First-principles data

When ScRh₂Ga [Fm3̄m] is calculated with r2SCAN, the formation energy is -1.0 eV per atom.

We ran r2SCAN on Ba₂Al₇Sn [P4̄m2] and found that its formation energy is -0.3 eV per atom.

When Zn4Hg2Se4TeS [Cm] is calculated with r2SCAN, the formation energy is -0.6 eV per atom.

When Ca₂P₂Se₆ [P2₁/c] is calculated with r2SCAN, the formation energy is -1.1 eV per atom.

We ran PET-MAD-S 1.6 (machine-learned potential) on ordered Zn₀.₇₅Cd₀.₂₅Se [Amm2] and found that its formation energy is -0.8 eV per atom.

We ran r2SCAN on Ca₉In₃N₂ [P3̄m1] and found that its formation energy is -0.7 eV per atom.

When NaCl-type YbSe is calculated with BLYP, the formation energy is -1.9 eV per atom. In experiments on it, the formation enthalpy is -443.9 kJ/mol, or -2.3 eV/atom (298 K, mean of second and third law, EuSe thermal functions used, Knudsen weight loss).

We ran r2SCAN on U2W3Si4 [P21/c] and found that its formation energy is -0.3 eV per atom.

We ran PBEsol on Cd₂Zn₂S₃Se [Pm] and found that its formation energy is -0.7 eV per atom.

When B2 ScAl is calculated with PBEsol, the formation energy is -0.5 eV per atom.

We ran r2SCAN on Y₃CuO₅ [P31m] and found that its formation energy is -3.2 eV per atom.

We ran PBEsol on Sr₄Cu₂N [I4/mmm] and found that its formation energy is -0.1 eV per atom.

When Ca₂PtGe₂ [C2/m] is calculated with r2SCAN, the formation energy is -0.9 eV per atom.

We ran LDA on YGaGe₂ [P4/mmm] and found that its formation energy is -0.6 eV per atom.

When La2Pb3 [P-1] is calculated with r2SCAN, the formation energy is -0.7 eV per atom.

We ran r2SCAN on Na₃LaU₂N₆ [C2/m] and found that its formation energy is -1.2 eV per atom.

We ran vdW-DF-cx on SiS [Cmcm] and found that its formation energy is -0.4 eV per atom.

We ran r2SCAN on Ca₂AlSi₂ [Immm] and found that its formation energy is -0.4 eV per atom.

We ran MACE-MPA-0 (machine-learned potential) on LaV₂Si₂C [P4/mmm] and found that its formation energy is -0.7 eV per atom.

When Ga₆AlN₂As₅ [Cm] is calculated with r2SCAN, the formation energy is -0.4 eV per atom.

When Tl [Im3̄m] is calculated with r2SCAN, the formation energy is 0.0 eV per atom.

When GaS₂ [Cc] is calculated with r2SCAN+rVV10, the formation energy is -0.5 eV per atom.

When stannite-type Cu₂CdSiTe₄ is calculated with optB88-vdW, the formation energy is -0.2 eV per atom.

We ran r2SCAN+SOC on HfZrTi₂As₂ [I4mm] (remark: doubtful: it includes the strain energy of another functional's geometry) and found that its formation energy is -1.1 eV per atom.

We ran r2SCAN on Sc₄PTeSe₂ [P2/m] and found that its formation energy is -1.7 eV per atom.

When Rb₂NaZnBi₂ [Ibam] is calculated with r2SCAN+rVV10, the formation energy is -0.4 eV per atom.

We ran HSE06 on Al₃In₂NAs₄ [Imm2] and found that its formation energy is -0.4 eV per atom.

When Hf₂PtS₄Se₂ [C2/m] is calculated with PBEsol (remark: doubtful: it includes the strain energy of another functional's geometry), the formation energy is -1.1 eV per atom.

When Ca₂Pt₄AlGe₃ [P4̄m2] is calculated with r2SCAN, the formation energy is -0.9 eV per atom.

We ran r2SCAN+rVV10 on ZnIn₂Se₃S [P1] and found that its formation energy is -0.8 eV per atom.

We ran r2SCAN+rVV10 on C₁₀H₁₀N₁₂NiO₂ [P2₁/c] and found that its formation energy is -0.1 eV per atom.

When A-type Lu₂O₃ is calculated with PBEsol, the formation energy is -3.6 eV per atom. In the lab, Lu2O3 (Ia-3) shows a formation enthalpy of -1878 kJ/mol (298 K).